Computed values

PBEsol predicts that hexagonal yttrium disilicide (+3.6% shear strain between [0001] and [1-100]) has a min. optical phonon freq. at Γ (imag. as negative) of 140.2 cm^-1.
r²SCAN predicts that ordered Ba₀.₅Ca₀.₅CuZn (space group P3̄m1) has an absolute value of the nuclear quadrupole coupling constant of calcium of 0.173 MHz, a highest pure quadrupole resonance frequency of calcium of 0.037 MHz, an electric field gradient (EFG) V_zz at copper nuclei of 2.73 ×10²¹ V/m², a Cu quadrupolar asymmetry parameter η_Q of 0.00, an absolute value of the nuclear quadrupole coupling constant of copper of 14.5 MHz and a highest pure quadrupole resonance frequency of copper of 7.25 MHz.
r²SCAN+rVV10 with HSE06 band edges predicts that the Mg₂Si(111)/ZrMo₂O₈(201̄) heterojunction has a valence band lineup (Mg₂Si measured from ZrMo₂O₈) of 3.84 eV and a conduction band lineup (Mg₂Si measured from ZrMo₂O₈) of 0.0502 eV.
r²SCAN with spin–orbit coupling gives MgTa2N4 (space group Cmcm) (remark: The undoped crystal's own electrons and holes change the coefficient by 10 μV/K or more up to 10¹⁸ per cm³ at 900 K, and the second set's often at heavier doping and lower temperature too. Those values hang on the gap, and on giving electrons and holes the same relaxation time. r2SCAN usually makes a gap too narrow. HSE06 gives these bands a gap of 1.29 eV) an intrinsic thermopower at 600 K with a scattering rate proportional to the density of states of 320 μV/K and an intrinsic thermopower at 900 K with a scattering rate proportional to the density of states of 87 μV/K.
LDA predicts that cubic hafnium dioxide (space group Fm3̄m) (remark: doubtful: it includes the strain energy of another functional's geometry) has an energy per atom referenced to the Pca21 structure of 35.30 meV/atom.
r²SCAN gives TiNi₄Ga₃ (space group P4/mmm) a CIELAB lightness L* of 77, an a* of -3, a b* (CIELAB color) of -2 and a CIE 1976 a,b chroma of 3.
HSE06+D3 gives La₂GeCl₂ (space group R3̄m) (+2.4% biaxial strain in the (0001) plane) a strain along the (0001) plane normal of -2.079 %.
r²SCAN gives SmCoSi (space group P4/nmm) (remark: The state that began with all its spins parallel has moments of quite other sizes, and lies 13 meV per spin above this order in r2SCAN, which is far less than in the model. So its spins don't follow the model, and none of these values can be relied on) an AFM transition temperature T_N with 4f local moments omitted of 59 K, a mean-field transition temperature T_MF without 4f moments of 88 K, a magnon band width of 410 meV, a speed of the fastest magnons of 100 km s⁻¹ and a minimum spin-wave velocity of 57 km s⁻¹.
r²SCAN+U+rVV10 gives Mg₂CrBr₆ (space group C2/m) an E above hull of 14 meV/atom and a crystal density of 4.04 g/cm3.
r²SCAN+rVV10 shifted to the HSE06 gap gives K₂SrNpSe₄ (space group P2/m) a calculated offset of the absorption onset above the band gap of 0.14 eV, an E_onset (direct absorption, α = 10/μm) of 2.60 eV, an optical absorption coefficient for vertical transitions at a wavelength of 589 nm of 0.00 per μm and a η_max of an ideal 0.5 μm thick solar cell (direct transitions only) of 15.4 %.
r²SCAN+rVV10 predicts that Hg₂GePo₄ (space group I4̄) has a D(E_F) of 0.007 per eV per atom.
HSE06 gives Al on Si's site next to Y on Hf's site in HfSiO4 (space group I41/amd) (remark: the host may rearrange around Al_Si–Y_Hf(+1)) a defect magnetic moment μ in the q = +1 state of 1 μ_B.